DFT results

At the r2SCAN level, Pt2AuIn intermetallic [P4/mmm] shows a shear modulus of 62.2 GPa, a Young's modulus of 168 GPa, a Poisson ratio of 0.35, a density of 17.4 g/cm³, a hydrostatic bulk modulus of 191 GPa and a universal anisotropy index of 0.33.
According to r2SCAN+U, K2NiO2 [I4/mmm] (at 300 K) has a lattice thermal conductivity within one 100 nm grain (a) of 2.5 W/(m K), a lattice thermal conductivity within one 100 nm grain (b) of 2.5 W/(m K) and a lattice thermal conductivity within one 100 nm grain (c) of 4.0 W/(m K).
At the HSE06 level, Mg on Si's site in alpha-quartz SiO2 [P3221] (remark: the host may rearrange around Mg_Si(+1); a lower state of Mg_Si(+1) may be missing; the host may rearrange around Mg_Si(0)) shows a transition level above valence band (+1/0) of 1.17 eV and a transition level below conduction band (+1/0) of 6.62 eV.
At the r2SCAN level, Mg2PdAg intermetallic [Fm-3m] shows a volume of 16.8 Å³/atom.
According to r2SCAN-L, lead titanium oxide (PbTiO3) [P2_1/m] ((100) biaxial strain, ε = -1.5%) has an energy relative to the unstrained cell of 2.426 meV/atom and a mean in-plane stress, positive in tension of -1.137 GPa.
At the r2SCAN with HSE06 band edges level, a tin-on-antimony substitution (Sn_Sb) in O6Sb2W [P-1] (Wyckoff position 2i (0.38, 0.92, 0.33), at the chemical potential limit that most favours the defect) shows a formation energy with Fermi level at valence band top (charge 0) of 1.66 eV and a formation energy with Fermi level at valence band top (charge -1) of 2.88 eV.
According to r2SCAN+rVV10, cesium rubidium bismuth chloride (Cs2RbBiCl6) [P2_1/c] has a distance to the next valence band of 0.00 eV.
According to r2SCAN with hybrid band edges, a-Zr0.6Hf0.4O1.22N0.52/4H-SiC (remark: a learned potential made the glass; this method failed a lab check: barrier for electrons) has an electron barrier of -0.174 eV.
According to SevenNet-l3i5 (machine-learned potential), Sc2Pd3Pt intermetallic [R-3m] has a shear modulus (Hill average) of 36.94 GPa, a Young's modulus (Hill average) of 102.6 GPa, an elastic constant C11 of 214.9 GPa, an elastic constant C12 of 140.0 GPa, an elastic constant C13 of 115.4 GPa and an elastic constant C33 of 220.4 GPa.
At the r2SCAN+rVV10 with HSE06 band edges level, a fluorine-on-selenium substitution (F_Se) in 2H beta-GaSe shows a zero phonon line (electron capture at charge 0) of 1.05 eV, a relaxation energy (electron capture at charge 0) of 0.82 eV, a mean phonon energy (electron capture at charge 0) of 13 meV, a lower bound on the Huang Rhys factor (electron capture at charge 0) of 61.9 and a classical barrier to nonradiative capture (electron capture at charge 0) of 0.02 eV.
At the r2SCAN level, Y2NiPt4Al3 intermetallic [P-4m2] shows a volume of 17.7 Å³/atom.
According to r2SCAN, Sc2Ni2Si [C2/c] has a permittivity at 633 nm (ε1) of -1.5 and a permittivity at 633 nm (ε2) of 17.
At the r2SCAN level, cubic perovskite CsF3Hg shows an electron Frohlich coupling of 3.25, an electron polaron binding of 104 meV, an electron polaron mass of 0.71 m_e and a mean longitudinal polar phonon of 31 meV.
According to r2SCAN, rubidium calcium zinc oxide (Rb2CaZn2O4) [C2/m] has a distance to the next valence band of 0.00 eV.
At the r2SCAN level, Ba2AgGa [P21/m] shows a colour CIELAB (L*) of 76, a colour CIELAB (a*) of 2, a colour CIELAB (b*) of 10 and a colour CIELAB (C*) of 10.
According to r2SCAN, N3SY4 [P6_3/mmc] has a states at the Fermi level of 0.16 per eV per atom.
At the r2SCAN+SOC level, FrHTe [Amm2] shows a r2SCAN gap with the coupling of 0.63 eV.
At the r2SCAN with HSE06 band edges level, a magnesium vacancy (V_Mg) in magnesium zinc oxide (Mg5ZnO6) [C2/m] (4g (0, 0.33, 0), in the defect's most favourable growth limit) (remark: further charges may be stable) shows a formation energy with Fermi level in mid gap of 0.64 eV.
According to r2SCAN+rVV10, amorphous Te82Se10Sb8 (remark: a learned potential made the glass) has a density of 5.71 g/cm³.
According to r2SCAN, PSc4SeTe2 [P2/m] has a permittivity at 633 nm (ε1) of 2.7 and a permittivity at 633 nm (ε2) of 8.4.
At the r2SCAN level, lithium uranium vanadium sulfide (Li2UV2S6) [C2/m] shows an energy above hull of 0.0 meV/atom, a cohesive energy of 4.75 eV/atom, a density of 4.35 g/cm³ and a formation energy with spin-orbit coupling of -1.513 eV/atom.
At the r2SCAN level, Ca2CuFeO3S (001) [P4/nmm] (top layer half a plane of Cu, then S, from the bulk band edges) shows a surface electron affinity of 4.08 eV.
At the r2SCAN+D3(BJ) level, Br3Si [R-3] shows a shear modulus (Hill average) of 4.67 GPa, a Young's modulus (Hill average) of 11.64 GPa, an elastic constant C11 of 16.84 GPa, an elastic constant C12 of 4.08 GPa and an elastic constant C13 of 2.25 GPa.
According to HSE06, a tantalum vacancy (V_Ta) in monoclinic LaO4Ta has a transition level below conduction band (+3/+2) of 3.60 eV, a transition level above valence band (0/-1) of 1.77 eV and a transition level below conduction band (0/-1) of 3.26 eV.